Simulation summary

Within DFT-r2SCAN, CdZn4Se5 (I-4m2) is found to have an elastic stiffness C11 of 104 GPa, an elastic stiffness C12 of 30.4 GPa, an elastic stiffness C13 of 51.8 GPa, an elastic stiffness C33 of 85.7 GPa, an elastic stiffness C44 of 34.5 GPa and an elastic stiffness C66 of 16.0 GPa.
Within DFT-PBEsol, SrBiFeZrO6 (R3) (remark: not the ground state) is found to have a net magnetization of 0.50 Bohr magnetons per atom.
Within DFT-r2SCAN, rhombohedral ZrTi₂C₂ (R3̄m) is found to have an average volume per atom of 13.4 Å3/atom.
cubic IrGe (P2₁3) was studied in DFT-r2SCAN, where its lowest ω_opt(Γ) (< 0 if imaginary) equals 88.54 cm^-1.
Within DFT-r2SCAN, trigonal LaGaTeO₆ (P3̄1c) is found to have a vibrational free energy F_vib at T = 50 K of 69 meV atom⁻¹, a vibrational free energy F_vib at T = 100 K of 67 meV atom⁻¹, a vibrational free energy F_vib at T = 200 K of 58 meV atom⁻¹, a vibrational free energy F_vib at T = 298 K of 41 meV atom⁻¹, a vibrational free energy F_vib at T = 600 K of -44 meV atom⁻¹ and a vibrational free energy F_vib at T = 1000 K of -213 meV atom⁻¹.
CaBe2Ge2-type ThCo₂P₂ was studied in DFT-r2SCAN, where its Th-site Vzz equals 0.78 ×10²¹ V/m², its Th quadrupolar asymmetry parameter ηQ equals 0.00, its unsigned quadrupole coupling constant (QCC) of Th equals 58.6 MHz and its maximum thorium nuclear quadrupole resonance (NQR) frequency equals 17.6 MHz.
monoclinic Sr₂RhSe₃F (Pc) was studied in DFT-r2SCAN, where its ρ_calc equals 5.34 g cm⁻³, its energy above the lowest-energy combination of other phases equals 75 meV atom⁻¹ and its E_coh equals 4.53 eV/atom.
Within r2SCAN+rVV10, the (112̄) surface of monoclinic (H₃O)₂ZrF₆ (C2/c) (F termination above F, H and F, from the bulk band edges) is found to have a conduction band minimum below the vacuum level of 2.59 eV.
Within r2SCAN+rVV10, tetragonal BaMgBiF (P4/nmm) is found to have a hole effective mass in the ab plane of 0.36 m0.
Within r2SCAN+U, rhombohedral Li₄Cu₃FeO₈ (R3̄m) is found to have an electron effective mass mn* (density of states) of 4.9 m0, an effective density of states at the conduction band edge at 300 K of 2.7e+20 cm^-3, an energy separation to the next conduction band of the same spin of 0.06 eV, a hole mass of 3.2 m0, a mdh* of 6.6 m0 and a valence band effective density of states Nv at 300 K of 4.2e+20 cm^-3.
Within DFT-r2SCAN, orthorhombic Bi₃TiO₇ (C222₁) is found to have a net magnetization of 0.03 Bohr magnetons per atom.
monoclinic Np(SO₄)₂ (C2/m) was studied in r2SCAN+U, where its O 2p electron count per atom (filled states) equals 4.8 and its DOS-weighted average of E − E_VBM over occupied O 2p states equals -2.96 eV.
Within DFT-r2SCAN, tetragonal Pd₂AgAu₃ (P4/mmm) is found to have a ratio of absorption cross-section to particle volume for a small sphere suspended in water at wavelengths of 400 to 700 nm of 21 μm²/μm³ and a ratio of absorption cross-section to particle volume for a small sphere suspended in water at wavelengths of 700 to 1350 nm of 5.1 μm²/μm³.
cubic ScNiRuAl (F4̄3m) was studied in DFT-r2SCAN, where its electronic DOS at the Fermi energy equals 0.17 per eV per atom.
monoclinic C₁₄H₁₈I₂N₂ (P2₁/c) was studied in r2SCAN+rVV10, where its ⟨q_Bader⟩(C) equals 0.19 e, its ⟨q_Bader⟩(H) equals 0.09 e, its ⟨q_Bader⟩(N) equals -1.34 e and its ⟨q_Bader⟩(I) equals -0.73 e.
Within r2SCAN+rVV10, As2S3 (C2/m) is found to have an energy separation ΔE to the next valence band of 0.17 eV.
Within DFT-r2SCAN, tetragonal Zr₃Ga (I4/mmm) is found to have a reflectivity for light of wavelength 450 nm of 56 %, a reflectivity for light of wavelength 550 nm of 53 %, a reflectivity for light of wavelength 633 nm of 55 % and a reflectivity for light of wavelength 650 nm of 55 %.
P-4m2 AlGaAs2(001) [zincblende (100)] on Pbca ZnSb(100) was studied in r2SCAN+rVV10, where its separation work equals 0.73 J/m2, its shortest interatomic distance across the interface equals 2.46 Å and its interface dipole (ID) equals 0.03 eV.
Within DFT-r2SCAN, monoclinic Sr₂PtSbO₆ (C2/m) (at T = 300 K) is found to have a frequency ω at which the normalized cumulative κL reaches 50% of 55 cm^-1 and a frequency ω at which the normalized cumulative κL reaches 90% of 177 cm^-1.
rhombohedral Fe₆Co (R3̄m) was studied in DFT-r2SCAN, where its K0 equals 187 GPa.
ScMoAl (Imma) was studied in DFT-r2SCAN, where its shear modulus μ equals 69.6 GPa, its elastic modulus (E) equals 178 GPa, its Poisson ratio equals 0.27, its ρ_calc equals 5.17 g cm⁻³, its bulk modulus of elasticity equals 131 GPa and its universal anisotropic index equals 0.26.
monoclinic SrZnNpO₅ (C2/c) was studied in r2SCAN+U, where its Sr-site Vzz equals 12.3 ×10²¹ V/m², its Sr quadrupolar asymmetry parameter ηQ equals 0.25, its unsigned quadrupole coupling constant (QCC) of Sr equals 91.0 MHz, its maximum strontium nuclear quadrupole resonance (NQR) frequency equals 15.1 MHz, its Zn-site Vzz equals 3.78 ×10²¹ V/m² and its Zn quadrupolar asymmetry parameter ηQ equals 0.35.
beta-beryllium monoxide was studied in DFT-r2SCAN, where its ρ_calc equals 2.92 g cm⁻³, its energy above the lowest-energy combination of other phases equals 15 meV atom⁻¹ and its E_coh equals 6.28 eV/atom. In experiments on it, the density is 2.69 g/cm³ (rutile, high-temperature form, above about 2050 C). In experiments on BeO (P63mc), the cohesive energy is 1183.1 kJ/mol (298.15 K, enthalpy of atomisation at 298 K).
zinc-blende magnesium monosulfide was studied in DFT-HSE06, where its optical dielectric constant equals 3.74, its refr. index equals 1.93, its optical anisotropy Δn equals 0.000, its normal-incidence reflectance below the band gap equals 0.101 and its high-frequency polarizability α∞ equals 5.18 Å³ per formula unit. Experimentally, MgS (B1, Fm-3m) has a refractive index of 2.271 (at 589 nm). Experimentally, MgS (rock salt, Fm-3m) has an electronic permittivity of 5.1.